Simulation summary

r2SCAN predicts that ZrNb2 (space group Fd-3m, No. 227) has a unit cell volume (24 atoms) of 483.4 Å³ and a volume per atom of 20.14 Å³.

PBEsol gives ZrV2N (space group Cmmm, No. 65) a unit cell volume (Z = 2) of 104.4 Å³.

rVV10 gives C3H3BrN2S3 (space group P21/m) a volume of the conventional unit cell (Z = 2) of 383.8 Å³ and a volume per atom of 15.99 Å³.

PET-OMat-S (machine-learned potential) gives Ba2CaPbTe4 (space group P2/m) a volume of the conventional unit cell of 313.6 Å³ and a number of atoms in the cell of 8.

MACE-MPA-0 (machine-learned potential) predicts that NaSr4Ta3O12 (space group Im-3m, No. 229) has a conventional cell volume of 554.5 Å³, a number of formula units Z of 2 and a volume per atom of 13.86 Å³.

rev-vdW-DF2 predicts that Sb7PS12 (space group Pm, No. 6) has a cell volume V (Z = 1) of 475.3 Å³ and a volume per atom of 23.76 Å³.

r²SCAN+rVV10 gives Rb2RuBr2Cl4 (space group I4/mmm, No. 139) a conventional cell volume (18 atoms) of 501.3 Å³.

MACE-MPA-0 (machine-learned potential) predicts that V5Au7 (space group C2/m, No. 12) has a unit cell volume of 386.9 Å³ and a number of atoms in the cell of 24.

r2SCAN predicts that Sr2ScBiO6 (space group P2_1/c, No. 14) has a volume of the conventional unit cell (Z = 2) of 276.2 Å³ and a volume per atom of 13.81 Å³.

r2SCAN predicts that EuZnBiSb (space group I4/mmm, No. 139) has a cell volume V of 439.4 Å³ and a number of atoms in the cell of 16.

r2SCAN gives Sr3Zn2Sn2 (space group Immm, No. 71) a cell volume of 434.2 Å³ and a number of formula units Z of 2.

r2SCAN predicts that Mn6SiB2 (space group Immm, No. 71) has a unit cell volume (Z = 4) of 378.0 Å³.